According to r2SCAN, LaY₅Ag₄ (space group P4/mmm) has a hyperbolic spectral bandwidth Δ(ħω) of 0.00 eV and a mean imaginary dielectric constant ε₂ due to interband transitions at wavelengths of 800 to 2500 nm of 38.
According to r2SCAN+SOC, Mn₃Ni₉Ga₄ (space group Pm3̄m) has a manganese orbital moment m_orb for S ∥ a of 0.011 μ_B.
According to r2SCAN, strontium tantalum oxynitride (SrTaO₂N) (space group C222₁) has an energy separation ΔE to the next valence band of 0.64 eV.
According to r2SCAN+U, Ni₂PdNpO₈ (space group Cmmm) has a Ni 3d partial density of states at the Fermi level per eV per Ni atom of 0.17, a Pd 4d partial density of states at the Fermi level per eV per Pd atom of 0.088, a Np 6d partial density of states at the Fermi level per eV per Np atom of 0.008, a Np 5f partial density of states at the Fermi level per eV per Np atom of 0.13 and an O 2p partial density of states at the Fermi level per eV per O atom of 0.15.